Calculated properties

Q: What does BEEF-vdW give for BaAl₂O(BO₃)₂ [R32] (compare: mixture)?
A: The formation energy calculated with the BEEF-vdW functional is -2.876 eV/atom, the standard deviation σ_BEEF of the formation energy E_f is 0.296 eV/atom, the ensemble uncertainty of the reaction energy for formation from the competing phases is 20 meV/atom and the fraction of the ensemble in which it is lower in energy than the mixture of competing phases is 69 %.